We ran r2SCAN on Ga2 Y1 Zn1 [Cmcm] and found that its energy above hull (E_hull) is 97 meV per atom, its atomization energy per atom is 3.34 eV atom⁻¹, its total DOS at the Fermi energy is 0.35 per eV per atom, its bare linear specific-heat coefficient γb is 3.28 mJ/(mol K²) and its mass per unit volume is 6.50 g/cm³.
When Ag6 Sc1 Zn8 [R-3] is calculated with r2SCAN, the energy above hull (E_hull) is 110 meV per atom, the atomization energy per atom is 2.23 eV atom⁻¹, the total DOS at the Fermi energy is 0.29 per eV per atom, the bare linear specific-heat coefficient γb is 10.3 mJ/(mol K²) and the mass per unit volume is 8.11 g/cm³.
We ran r2SCAN on Au1 Ca2 Mg1 [P4/mmm] and found that its energy above hull (E_hull) is 79 meV per atom, its atomization energy per atom is 2.78 eV atom⁻¹, its total DOS at the Fermi energy is 0.67 per eV per atom, its bare linear specific-heat coefficient γb is 6.28 mJ/(mol K²), its mass per unit volume is 4.61 g/cm³ and its E_form (SOC) is -0.461 eV atom⁻¹.
When Sb3 V1 Y1 [Pbcm] is calculated with r2SCAN, the energy above hull (E_hull) is 36 meV per atom, the atomization energy per atom is 3.92 eV atom⁻¹, the total DOS at the Fermi energy is 0.35 per eV per atom, the bare linear specific-heat coefficient γb is 4.10 mJ/(mol K²), the mass per unit volume is 6.90 g/cm³ and the E_form (SOC) is -0.638 eV atom⁻¹.
When Be2 Cs2 F7 [C2/m] is calculated with r2SCAN, the energy above hull (E_hull) is 59 meV per atom, the atomization energy per atom is 4.39 eV atom⁻¹, the total DOS at the Fermi energy is 0.12 per eV per atom, the bare linear specific-heat coefficient γb is 3.1 mJ/(mol K²) and the mass per unit volume is 3.73 g/cm³.
When Mo1 Ni1 Rh2 [Pmmn] is calculated with r2SCAN, the energy above hull (E_hull) is 0.0 meV per atom, the atomization energy per atom is 5.50 eV atom⁻¹, the total DOS at the Fermi energy is 0.71 per eV per atom, the bare linear specific-heat coefficient γb is 6.72 mJ/(mol K²) and the mass per unit volume is 11.27 g/cm³.
When In1 Mg1 Y6 [Pm-3] is calculated with r2SCAN, the energy above hull (E_hull) is 102 meV per atom, the atomization energy per atom is 3.72 eV atom⁻¹, the total DOS at the Fermi energy is 0.78 per eV per atom, the bare linear specific-heat coefficient γb is 14.72 mJ/(mol K²) and the mass per unit volume is 4.68 g/cm³.
We ran r2SCAN on Mn1 Pt1 Rh1 Zn1 [F-43m] and found that its energy above hull (E_hull) is 14 meV per atom, its atomization energy per atom is 4.54 eV atom⁻¹, its total DOS at the Fermi energy is 0.37 per eV per atom, its bare linear specific-heat coefficient γb is 3.48 mJ/(mol K²), its mass per unit volume is 12.4 g/cm³ and its E_form (SOC) is -0.573 eV atom⁻¹.
We ran r2SCAN on As1 Bi1 Sc2 [P6_3/mmc] and found that its energy above hull (E_hull) is 17 meV per atom, its atomization energy per atom is 4.51 eV atom⁻¹, its total DOS at the Fermi energy is 0.23 per eV per atom, its bare linear specific-heat coefficient γb is 2.16 mJ/(mol K²), its mass per unit volume is 6.53 g/cm³ and its E_form (SOC) is -1.197 eV atom⁻¹.
When Nb2Ru5CuB2 [P4/mbm] is calculated with r2SCAN, the energy above hull (E_hull) is 26 meV per atom, the atomization energy per atom is 6.43 eV atom⁻¹, the total DOS at the Fermi energy is 0.66 per eV per atom, the bare linear specific-heat coefficient γb is 15.5 mJ/(mol K²) and the mass per unit volume is 10.21 g/cm³.
We ran r2SCAN on GdNi2Sn2 [P4/nmm] and found that its energy above hull (E_hull) is 0.0 meV per atom, its atomization energy per atom is 4.47 eV atom⁻¹, its total DOS at the Fermi energy is 0.47 per eV per atom, its bare linear specific-heat coefficient γb is 5.50 mJ/(mol K²), its mass per unit volume is 8.83 g/cm³ and its E_form (SOC) is -0.496 eV atom⁻¹.
When Ge3 Ni1 Sr2 [Fmmm] is calculated with r2SCAN, the energy above hull (E_hull) is 0.0 meV per atom, the atomization energy per atom is 3.93 eV atom⁻¹, the total DOS at the Fermi energy is 0.42 per eV per atom, the bare linear specific-heat coefficient γb is 5.94 mJ/(mol K²) and the mass per unit volume is 5.31 g/cm³.
We ran r2SCAN+rVV10 on S3 Sb16 [R-3m] and found that its energy above hull (E_hull) is 41 meV per atom, its atomization energy per atom is 2.88 eV atom⁻¹, its total DOS at the Fermi energy is 0.11 per eV per atom, its bare linear specific-heat coefficient γb is 4.9 mJ/(mol K²), its mass per unit volume is 6.18 g/cm³ and its E_form (SOC) is -0.040 eV atom⁻¹.
When Cu1 Hf2 Ti1 [P4/mmm] is calculated with r2SCAN, the energy above hull (E_hull) is 58 meV per atom, the atomization energy per atom is 5.38 eV atom⁻¹, the total DOS at the Fermi energy is 0.75 per eV per atom, the bare linear specific-heat coefficient γb is 7.04 mJ/(mol K²), the mass per unit volume is 10.69 g/cm³ and the E_form (SOC) is -0.063 eV atom⁻¹.
When As1 C2 Nb4 S1 [P-6m2] is calculated with r2SCAN, the energy above hull (E_hull) is 22 meV per atom, the atomization energy per atom is 6.69 eV atom⁻¹, the total DOS at the Fermi energy is 0.37 per eV per atom, the bare linear specific-heat coefficient γb is 7.04 mJ/(mol K²) and the mass per unit volume is 7.41 g/cm³.
We ran r2SCAN on Co2 Fe7 Hf3 [R-3m] and found that its energy above hull (E_hull) is 81 meV per atom, its atomization energy per atom is 5.27 eV atom⁻¹, its total DOS at the Fermi energy is 0.68 per eV per atom, its bare linear specific-heat coefficient γb is 19.2 mJ/(mol K²), its mass per unit volume is 10.47 g/cm³ and its E_form (SOC) is -0.177 eV atom⁻¹.